DFT results

amorphous La₂₀Al₂₀O₆₀ (at.%), phosphorus substitutional on aluminum (P_Al), averaged over sites, EF = E_VBM, chemical potentials from black P and fcc Al metal; r2SCAN (remark: the same calculation in HSE06 failed its lab check; a learned potential made the glass); defect formation energy E_f in the +2 charge state -1.99 eV; defect formation energy E_f in the +1 charge state 1.78 eV; defect formation energy E_f in the 0 charge state 3.67 eV; defect formation energy E_f in the -1 charge state 7.69 eV
amorphous Te₃₃.₃₃O₆₆.₆₇ (at.%), fluorine substitutional on oxygen (F_O), avg. over sites, EF = 0 at the VBM, F₂ and O₂ molecule references; HSE06 (remark: this method failed its lab check; a learned potential made the glass); defect formation energy E_f in the +1 charge state -3.02 eV; defect formation energy E_f in the 0 charge state -0.06 eV
amorphous Zn₂₀Sn₂₀O₆₀ (at.%), fluorine substitutional on oxygen (F_O), avg. over sites, EF = 0 at the VBM, F₂ and O₂ molecule references; HSE06 (remark: this method failed its lab check; a learned potential made the glass; only 1 of 6 sites gave a value; the carrier often lies away from the defect); defect formation energy E_f in the -1 charge state 2.94 eV
amorphous indium-gallium-zinc-oxygen (14.3 at.% In, 14.3 at.% Ga, 14.3 at.% Zn and 57.1 at.% O), C_Ga, mean over sites, Fermi level at the valence band's top, against graphite and α-Ga; r2SCAN (remark: the same calculation in HSE06 failed its lab check; a learned potential made the glass; only 1 of 6 sites gave a value); defect formation energy E_f in the 0 charge state 3.24 eV
amorphous La₄₀O₆₀ (at.%), selenium substitutional on oxygen (Se_O), averaged over sites, EF = E_VBM, μ referenced to trigonal Se and molecular O₂; r2SCAN (remark: the same calculation in HSE06 failed its lab check; a learned potential made the glass); defect formation energy E_f in the +2 charge state 0.39 eV; defect formation energy E_f in the +1 charge state 1.85 eV; defect formation energy E_f in the 0 charge state 2.46 eV; defect formation energy E_f in the -1 charge state 5.81 eV
rocksalt magnesium sulfide, Schottky disorder (per vacancy pair); r2SCAN (remark: not checked against measurements); formation energy for non-interacting defects with full formal charges 3.97 eV
amorphous SrTiO3, Si on Ti's site, mean over sites, Fermi level at the valence band's top, against Si and ω-Ti; r2SCAN (remark: the same calculation in HSE06 failed its lab check; a learned potential made the glass); defect formation energy E_f in the +1 charge state 0.65 eV; defect formation energy E_f in the 0 charge state 0.87 eV; defect formation energy E_f in the -1 charge state 4.24 eV; defect formation energy E_f in the -2 charge state 7.81 eV
amorphous Al₄₀O₆₀ (at.%), selenium substitutional on oxygen (Se_O), averaged over sites, EF = E_VBM, μ referenced to trigonal Se and molecular O₂; r2SCAN (remark: the same calculation in HSE06 failed its lab check; a learned potential made the glass); defect formation energy E_f in the +2 charge state 3.72 eV; defect formation energy E_f in the +1 charge state 4.73 eV; defect formation energy E_f in the 0 charge state 5.64 eV; defect formation energy E_f in the -1 charge state 10.33 eV
amorphous La₁₈.₁₈Si₁₈.₁₈O₆₃.₆₄ (at.%), sulfur substitutional on oxygen (S_O), site-mean value, εF = 0 at VBM, with orthorhombic S₈ and molecular O₂ as reservoirs; r2SCAN (remark: the same calculation in HSE06 failed its lab check; a learned potential made the glass); defect formation energy E_f in the +2 charge state 1.44 eV; defect formation energy E_f in the +1 charge state 2.98 eV; defect formation energy E_f in the 0 charge state 3.58 eV; defect formation energy E_f in the -1 charge state 8.25 eV
zircon-type ZrSiO₄, neutral vacancy on the oxygen sublattice (V_O), net charge 0; CCSD(T) embedded in RPA+ (remark: this method missed its lab check); defect formation energy (DFE) w.r.t. one half of a free O₂ molecule 6.41 eV
amorphous HfAl2O5, interstitial C, mean over sites, Fermi level at the valence band's top, against graphite; r2SCAN (remark: the same calculation in HSE06 failed its lab check; a learned potential made the glass); defect formation energy E_f in the +4 charge state -3.82 eV; defect formation energy E_f in the +3 charge state -1.50 eV; defect formation energy E_f in the +2 charge state -0.68 eV; defect formation energy E_f in the +1 charge state 2.08 eV; defect formation energy E_f in the 0 charge state 4.77 eV; defect formation energy E_f in the -1 charge state 7.50 eV
amorphous Si₃₃.₃₃O₆₆.₆₇ (at.%), selenium substitutional on oxygen (Se_O), averaged over sites, EF = E_VBM, μ referenced to trigonal Se and molecular O₂; r2SCAN (remark: the same calculation in HSE06 failed its lab check; a learned potential made the glass); defect formation energy E_f in the +2 charge state 3.63 eV; defect formation energy E_f in the +1 charge state 3.19 eV; defect formation energy E_f in the 0 charge state 4.28 eV; defect formation energy E_f in the -1 charge state 10.67 eV